We ran r²SCAN on ZrSc7As4 (I-42m) and found that its minimum optical phonon frequency ω_min at the Γ point (imaginary modes negative) is 112.3 cm-1. When orthorhombic Y4CuTe (Pnma) is calculated with r²SCAN, the mean Bader atomic volume of yttrium is 21.9 Å3, the mean Bader atomic volume of copper is 33.1 Å3 and the mean Bader atomic volume of tellurium is 40.3 Å3. When rhombohedral Y8PdGe3Te4 (R-3m) is calculated with r2SCAN+rVV10, the dip position in the reflection spectrum is 500 nm and the reflectance at the local minimum of the reflection spectrum is 32 %. We ran r2SCAN+rVV10 with HSE06 band edges on a film of PbZrO3(011) on BeSiN2(100) and found that its E_v(PbZrO3) - E_v(BeSiN2) is 0.09 eV and its E_c(PbZrO3) - E_c(BeSiN2) is -2.88 eV. We ran r2SCAN+rVV10 on orthorhombic Ba2MgBiSb (Cmc21) and found that its formation energy from the elements is -1.09 eV atom⁻¹. We ran r²SCAN on orthorhombic SrCa2WN4 (Pmn21) (remark: signs depend on the cell's orientation) and found that its electro-optic coefficient r33 is 3.21 pm/V, its electro-optic coefficient r13 is -2.04 pm/V, its electro-optic coefficient r23 is -1.70 pm/V, its electro-optic coefficient r51 is -1.38 pm/V and its electro-optic coefficient r42 is -0.91 pm/V. When Ga6AsBi5 (R3) is calculated with PET-OMAD-S (machine-learned potential), the V/N is 29.9 Å³ per atom. We ran r²SCAN on orthorhombic Tm2Ir3Ga9 (Cmcm) and found that its density is 11.23 g/cm³, its E_hull (compound itself excluded from the hull) is -67 meV per atom and its DOS at E_F is 0.25 per eV per atom. When monoclinic LiBiGe2O6 (C2/c) is calculated with r2SCAN+SOC, the valence-band spin splitting is 0.00 meV, the valence-band spin-splitting constant is 0.00 eV Å, the spin-orbit-induced spin splitting in the conduction band is 0.00 meV and the conduction-band spin-splitting coefficient α is 0.00 eV Å. When tetragonal Y5Co2Ir (I4/mcm) is calculated with r²SCAN, the NN Co–Co separation is 2.16 Å, the shortest Y–Co bond length is 2.87 Å and the shortest Y–Ir bond length is 3.02 Å. We ran r²SCAN on La4Au3Ga (Pmm2) and found that its V/N is 27.9 Å³ per atom. We ran PET-OMat-S (machine-learned potential) on orthorhombic Cd3HgS3Se (Amm2) (remark: without LO-TO splitting) and found that its ω_max(Γ) is 265 cm-1. We ran r²SCAN on tetragonal Sr2In7Si (P-4m2) and found that its unscreened Drude plasma energy is 4.25 eV, its unscreened plasma energy (minimum over polarisation directions) is 1.47 eV, its first (lowest) plasmon energy is 11.10 eV, its plasmonic figure of merit −ε′/ε″ at 633 nm is 0.01, its solar absorptance α_s (opaque) is 36 % and its visible transmittance T_vis at a film thickness of 10 nm is 17 %. When orthorhombic Sr2CaP2 (Ibam) is calculated with r2SCAN+rVV10 shifted to the HSE06 gap, the calculated energy difference ΔE (absorption onset minus band gap) is 0.06 eV, the direct optical absorption onset E_onset at 10 μm⁻¹ is 2.64 eV, the direct contribution to the absorption coefficient at 589 nm is 2.1 per μm and the ideal solar cell efficiency η (thickness L = 0.5 μm, direct absorption) is 21.7 %. When S on N's site in hexagonal antiperovskite Ba3SbN (P63/mmc) is calculated with HSE06, the transition level ε(+/0) measured from the VBM is 1.43 eV and the transition level ε(+/0) measured down from the CBM is 0.00 eV. We ran r²SCAN on monoclinic Ba2Sr4Pd (P2/m) and found that its main component V_zz of the EFG tensor at Ba is 4.87 ×10²¹ V/m², its barium electric field gradient (EFG) asymmetry parameter is 0.80, its Ba NQCC (absolute value) is 27.8 MHz, its highest pure quadrupole resonance frequency of barium is 15.3 MHz, its main component V_zz of the EFG tensor at Pd is 2.24 ×10²¹ V/m² and its palladium electric field gradient (EFG) asymmetry parameter is 0.96. We ran r2SCAN and HSE06 on SrLa2Cu2O6 (I4/mmm) and found that its maximum polar-mode LO frequency ω_LO is 683 cm-1. We ran r²SCAN on monoclinic Zr2TiNi2Pd2As4 (Pm) and found that its D(E_F) is 0.20 per eV per atom. We ran r2SCAN+rVV10 on hexagonal Ba5Sb3 (P63/mcm) and found that its average phonon wavenumber is 76 cm-1, its θ_D (from mean phonon frequency) is 146 K, its widest phononic band gap is 0 cm-1, its E_ZPE is 14.1 meV per atom and its c_V(298 K) is 0.187 J g⁻¹ K⁻¹. When Ti3Fe4Ge2Si2 (Immm) is calculated with r²SCAN, the V/N is 13.8 Å³ per atom. When ZnInF3 (Pm-3m) is calculated with r2SCAN shifted to the HSE06 gap, the direct optical absorption onset E_onset at 10 μm⁻¹ is 4.01 eV, the direct contribution to the absorption coefficient at 589 nm is 0.00 per μm and the ideal solar cell efficiency η (thickness L = 0.5 μm, direct absorption) is 0.0 %. When orthorhombic Ba3Ni2O5 (Cmcm) is calculated with PET-OMat, harmonic, on a structure that the potential relaxed and DFT didn't, the minimum optical mode frequency at Γ from a machine-learning force field (MLFF, imaginary modes negative) is 31 cm-1, the highest Γ-point phonon frequency without LO-TO splitting (machine-learning potential) is 620 cm-1, the MLIP-predicted frequency of the softest cell-doubling mode (negative for an unstable mode) is 23 cm-1, the wavenumber of the largest imaginary mode from a machine-learned force field (written as negative, 0 if absent) is 0 cm-1, the highest phonon frequency from a machine-learned interatomic potential is 626 cm-1 and the mean phonon frequency ⟨ω⟩ (MLIP) is 225 cm-1. When rhombohedral Zr3Si3N8 (R-3m) is calculated with HSE06, the minimum optical phonon frequency ω_min at the Γ point (imaginary modes negative) is 141.6 cm-1. When rhombohedral CsRb2Np3S8 (R3m) is calculated with r2SCAN+rVV10, the shortest Np–S bond length is 2.64 Å, the shortest Rb–S bond length is 3.17 Å and the shortest Cs–S bond length is 3.25 Å. When monoclinic TaAu5 (C2/m) is calculated with CHGNet 0.3.0 (machine-learned potential) (remark: doubtful: it relaxed to a cell whose proportions differ from the given one's by over 8%), the minimum optical phonon frequency ω_min at the Γ point (imaginary modes negative) is 21.26 cm-1. When orthorhombic VMo2Si6 (C222) is calculated with r²SCAN, the NN Si–Si separation is 2.49 Å, the shortest V–Si bond length is 2.50 Å and the shortest Mo–Si bond length is 2.54 Å. When the (110) face of cubic TiRhCoSn (F-43m) (8.7-Å-thick slab) is calculated with LDA (remark: not the ground state), the near-Fermi-level density of states (DOS, window half-width ≈ 0.2 eV) is 0.822 states/eV per atom and the maximum local spin moment is 0.001 Bohr magnetons. We ran TM on HfTi4W5 (P4/mmm) and found that its V/N is 16.3 Å³ per atom. When Y2Ag2Te3Se (Cm) is calculated with HSE06+SOC, the relaxation-time-normalized electrical conductivity of the undoped crystal at 600 K is 2.6e-05 ×10¹⁸ per Ω m s and the relaxation-time-normalized electrical conductivity of the undoped crystal at 900 K is 0.0025 ×10¹⁸ per Ω m s. When tetragonal Sc2NbRu5B2 (P4/mbm) is calculated with r²SCAN, the plasma energy is 3.85 eV, the Fermi velocity v_F (rms) is 3.62 ×10⁵ m/s, the bulk resistivity × electron mean free path is 13.5 ×10⁻¹⁶ Ω m², the minimum plasma energy ħω_p is 2.84 eV, the maximum plasma frequency is 5.33 eV and the figure of merit ρλ along the optimal transport axis is 7.60 ×10⁻¹⁶ Ω m². We ran PBEsol+DMFT on tetragonal Nb2Fe (I4/mmm) and found that its maximum dynamically screened moment of a d shell in the paramagnetic state is 0.687 Bohr magnetons, its largest instantaneous d-shell magnetic moment is 1.878 Bohr magnetons and its quasiparticle mass enhancement is 1.703. When tetragonal BaO2 (I4/mmm) is calculated with r²SCAN, the lattice dilation term of the bandgap temperature coefficient at 300 K is -0.11 meV/K, the zero-point lattice expansion (ZPLE) contribution to the band gap ZPR is -9 meV and the ΔE_g(300 K) from thermal expansion (incl. zero-point) is -31 meV.